Calculated properties

α-MnMoO4 (space group C2/m) (temperature: 300) was studied in Boltzmann equation in PET-OMat, on a structure that the potential relaxed and DFT didn't (remark: without scattering by spins), where its lattice thermal conductivity along b at 300 K by the Boltzmann equation in a learned potential equals 1.20 W/(m K) and its lattice thermal conductivity along c at 300 K by the Boltzmann equation in a learned potential equals 1.44 W/(m K).